Calculations on Al5GeSb4 [I-4] with r2SCAN+rVV10 yield a conventional cell volume (20 atoms) of 559.2 Å³.